Simulation summary

1. SrCaNi4 (F-43m): DFT-r2SCAN energy above the convex hull 90 meV atom⁻¹, E_coh per atom 3.75 eV atom⁻¹, Fermi-level density of states 0.80 per eV per atom, γ_band 11.34 mJ/(mol K²), density ρ 6.35 g/cm³
2. potassium sodium mercury fluoride (K4NaHg3F12) (Im-3m): DFT-r2SCAN energy above the convex hull 36 meV atom⁻¹, E_coh per atom 3.05 eV atom⁻¹, Fermi-level density of states 0.26 per eV per atom, γ_band 12.2 mJ/(mol K²), density ρ 4.78 g/cm³, SOC-corrected formation energy -2.226 eV atom⁻¹
3. intermetallic Ca4Mg3Ga (P4/mmm): DFT-r2SCAN energy above the convex hull 52 meV atom⁻¹, E_coh per atom 2.22 eV atom⁻¹, Fermi-level density of states 0.64 per eV per atom, γ_band 12.08 mJ/(mol K²), density ρ 2.15 g/cm³
4. intermetallic HfNi15Al4 (P4/mmm): DFT-r2SCAN energy above the convex hull 7 meV atom⁻¹, E_coh per atom 4.96 eV atom⁻¹, Fermi-level density of states 0.55 per eV per atom, γ_band 26.0 mJ/(mol K²), density ρ 8.58 g/cm³, SOC-corrected formation energy -0.434 eV atom⁻¹
5. La2Ir3PtSn4 (P-4m2): DFT-r2SCAN energy above the convex hull 30 meV atom⁻¹, E_coh per atom 5.53 eV atom⁻¹, Fermi-level density of states 0.55 per eV per atom, γ_band 12.9 mJ/(mol K²), density ρ 11.43 g/cm³, SOC-corrected formation energy -0.714 eV atom⁻¹
6. Sn3Pt2NiCeLa2 (Amm2): DFT-r2SCAN energy above the convex hull 1 meV atom⁻¹, E_coh per atom 5.18 eV atom⁻¹, Fermi-level density of states 0.42 per eV per atom, γ_band 8.91 mJ/(mol K²), density ρ 9.75 g/cm³
7. sodium lithium hafnium fluoride (NaLi2HfF8) (I-4): DFT-r2SCAN energy above the convex hull 58 meV atom⁻¹, E_coh per atom 4.71 eV atom⁻¹, Fermi-level density of states 0.64 per eV per atom, γ_band 18.1 mJ/(mol K²), density ρ 4.45 g/cm³, SOC-corrected formation energy -3.241 eV atom⁻¹
8. europium indium arsenide (EuIn2As2) (P6_3/mmc): r2SCAN+rVV10 energy above the convex hull 0.0 meV atom⁻¹, E_coh per atom 3.56 eV atom⁻¹, Fermi-level density of states 0.02 per eV per atom, γ_band 0.25 mJ/(mol K²), density ρ 6.45 g/cm³ [lab value: density 6.438 g/cm³ (hexagonal, single crystal, 90 K, calculated from X-ray cell)]
9. intermetallic MgCuGa2 (R3m): DFT-r2SCAN energy above the convex hull 64 meV atom⁻¹, E_coh per atom 2.94 eV atom⁻¹, Fermi-level density of states 0.21 per eV per atom, γ_band 2.00 mJ/(mol K²), density ρ 5.56 g/cm³
10. intermetallic Ba4MgZn (P4/mmm): DFT-r2SCAN energy above the convex hull 9 meV atom⁻¹, E_coh per atom 1.98 eV atom⁻¹, Fermi-level density of states 0.95 per eV per atom, γ_band 13.38 mJ/(mol K²), density ρ 3.75 g/cm³
11. LiCuPdF6 (P42nm): DFT-r2SCAN energy above the convex hull 20 meV atom⁻¹, E_coh per atom 3.62 eV atom⁻¹, Fermi-level density of states 0.16 per eV per atom, γ_band 3.33 mJ/(mol K²), density ρ 4.69 g/cm³
12. NbMnCoPt (Pmmm): DFT-r2SCAN energy above the convex hull 155 meV atom⁻¹, E_coh per atom 5.34 eV atom⁻¹, Fermi-level density of states 0.60 per eV per atom, γ_band 5.64 mJ/(mol K²), density ρ 11.91 g/cm³, SOC-corrected formation energy -0.327 eV atom⁻¹
13. lanthanum yttrium copper silicide (LaYCuSi3) (Fmmm): DFT-r2SCAN energy above the convex hull 25 meV atom⁻¹, E_coh per atom 5.11 eV atom⁻¹, Fermi-level density of states 0.29 per eV per atom, γ_band 4.14 mJ/(mol K²), density ρ 5.17 g/cm³
14. intermetallic Sc3Pt2Sn3 (P-62m): DFT-r2SCAN energy above the convex hull 49 meV atom⁻¹, E_coh per atom 5.11 eV atom⁻¹, Fermi-level density of states 0.44 per eV per atom, γ_band 8.24 mJ/(mol K²), density ρ 8.97 g/cm³, SOC-corrected formation energy -0.943 eV atom⁻¹
15. intermetallic Au3Bi (Pmmn): DFT-r2SCAN energy above the convex hull 48 meV atom⁻¹, E_coh per atom 3.10 eV atom⁻¹, Fermi-level density of states 0.38 per eV per atom, γ_band 3.60 mJ/(mol K²), density ρ 15.8 g/cm³, SOC-corrected formation energy 0.093 eV atom⁻¹
16. yttrium scandium tin nitride (Y2Sc2Sn2N) (I4/mmm): DFT-r2SCAN energy above the convex hull 0.0 meV atom⁻¹, E_coh per atom 5.20 eV atom⁻¹, Fermi-level density of states 0.55 per eV per atom, γ_band 9.03 mJ/(mol K²), density ρ 5.53 g/cm³, SOC-corrected formation energy -1.258 eV atom⁻¹
17. silver palladium bromide (Ag5PdBr8) (I-4): r2SCAN+rVV10 energy above the convex hull 69 meV atom⁻¹, E_coh per atom 2.64 eV atom⁻¹, Fermi-level density of states 0.68 per eV per atom, γ_band 22.4 mJ/(mol K²), density ρ 6.08 g/cm³
18. MnCu4Cl6F (F-43m): r2SCAN+U energy above the convex hull 113 meV atom⁻¹, Fermi-level density of states 0.67 per eV per atom, γ_band 18.8 mJ/(mol K²), density ρ 3.35 g/cm³
19. intermetallic Ba2Pt6GaAl (R-3m): DFT-r2SCAN energy above the convex hull 76 meV atom⁻¹, E_coh per atom 5.29 eV atom⁻¹, Fermi-level density of states 0.18 per eV per atom, γ_band 4.2 mJ/(mol K²), density ρ 11.71 g/cm³, SOC-corrected formation energy -0.788 eV atom⁻¹
20. intermetallic Ba6PtZn2 (P2_1/c): DFT-r2SCAN energy above the convex hull 50 meV atom⁻¹, E_coh per atom 2.62 eV atom⁻¹, Fermi-level density of states 0.89 per eV per atom, γ_band 18.90 mJ/(mol K²), density ρ 4.62 g/cm³, SOC-corrected formation energy -0.284 eV atom⁻¹
21. intermetallic Ti5CuZn4 (Pmma): DFT-r2SCAN energy above the convex hull 31 meV atom⁻¹, E_coh per atom 3.53 eV atom⁻¹, Fermi-level density of states 0.64 per eV per atom, γ_band 15.1 mJ/(mol K²), density ρ 6.16 g/cm³
22. Ru12Zn2P7 (P-6): DFT-r2SCAN energy above the convex hull 5 meV atom⁻¹, E_coh per atom 5.36 eV atom⁻¹, Fermi-level density of states 0.34 per eV per atom, γ_band 16.8 mJ/(mol K²), density ρ 9.04 g/cm³
23. Ti4NbC4 (I4/m): DFT-r2SCAN energy above the convex hull 41 meV atom⁻¹, E_coh per atom 7.06 eV atom⁻¹, Fermi-level density of states 0.42 per eV per atom, γ_band 8.82 mJ/(mol K²), density ρ 5.34 g/cm³
24. praseodymium cobalt boride (PrCo2B2) (I4/mmm): DFT-r2SCAN energy above the convex hull 0.0 meV atom⁻¹, Fermi-level density of states 0.38 per eV per atom, γ_band 4.45 mJ/(mol K²), density ρ 7.23 g/cm³
25. EuHg2 (P6/mmm): DFT-r2SCAN energy above the convex hull 0.0 meV atom⁻¹, E_coh per atom 1.59 eV atom⁻¹, Fermi-level density of states 0.71 per eV per atom, γ_band 5.04 mJ/(mol K²), density ρ 11.48 g/cm³, SOC-corrected formation energy -0.625 eV atom⁻¹
26. hafnium sulfide (Hf2S) (P-3m1): DFT-r2SCAN energy above the convex hull 30 meV atom⁻¹, E_coh per atom 6.37 eV atom⁻¹, Fermi-level density of states 0.24 per eV per atom, γ_band 1.71 mJ/(mol K²), density ρ 11.15 g/cm³, SOC-corrected formation energy -1.140 eV atom⁻¹ [lab value: Hf2S (P63/mmc): density 11 g/cm³ (x-ray)]
27. tungsten iron boride (WFeB2) (Pnma): DFT-r2SCAN energy above the convex hull 95 meV atom⁻¹, E_coh per atom 6.50 eV atom⁻¹, Fermi-level density of states 0.38 per eV per atom, γ_band 3.60 mJ/(mol K²), density ρ 11.74 g/cm³, SOC-corrected formation energy -0.229 eV atom⁻¹
28. Cr3NiP2 (Pmc21): DFT-r2SCAN energy above the convex hull 34 meV atom⁻¹, E_coh per atom 4.12 eV atom⁻¹, Fermi-level density of states 0.49 per eV per atom, γ_band 6.90 mJ/(mol K²), density ρ 6.24 g/cm³
29. intermetallic SrCaMgAl (F-43m): DFT-r2SCAN energy above the convex hull 68 meV atom⁻¹, E_coh per atom 2.41 eV atom⁻¹, Fermi-level density of states 0.56 per eV per atom, γ_band 5.32 mJ/(mol K²), density ρ 2.44 g/cm³
30. lithium cadmium antimonide (Li2CdSb) (Fm-3m): DFT-r2SCAN energy above the convex hull 112 meV atom⁻¹, E_coh per atom 2.13 eV atom⁻¹, Fermi-level density of states 0.24 per eV per atom, γ_band 2.20 mJ/(mol K²), density ρ 5.32 g/cm³, SOC-corrected formation energy -0.440 eV atom⁻¹
31. intermetallic Y3Sc2Rh3 (Cmcm): DFT-r2SCAN energy above the convex hull 29 meV atom⁻¹, E_coh per atom 5.36 eV atom⁻¹, Fermi-level density of states 0.65 per eV per atom, γ_band 12.32 mJ/(mol K²), density ρ 6.24 g/cm³
32. intermetallic MgCrPd6 (P4/mmm): DFT-r2SCAN energy above the convex hull 0.0 meV atom⁻¹, E_coh per atom 4.04 eV atom⁻¹, Fermi-level density of states 0.98 per eV per atom, γ_band 18.48 mJ/(mol K²), density ρ 9.92 g/cm³